3C-AlN; LAK; TO phonon frequency at Γ: 667 cm-1; vs expt.: zone-centre TO phonon 651 cm⁻¹ (zincblende)